First-principles data

## AgZn2AlSe4 (I-42m)
r2SCAN+SOC results
undoped conductivity over relaxation time (900 K): 0.00031 ×10¹⁸ per Ω m s

## Ti2TaNbAu2N2 (P21/m)
r²SCAN results
net moment: 0.00 μB per atom

## Nb2AlC contact to GaN (0001)
r2SCAN with HSE06 band edges results
remark: this method failed its lab check
electron barrier: -0.02 eV
hole barrier: 3.17 eV

## CaMn2Si2 (I4/mmm)
r²SCAN results
states at the Fermi level: 0.33 per eV per atom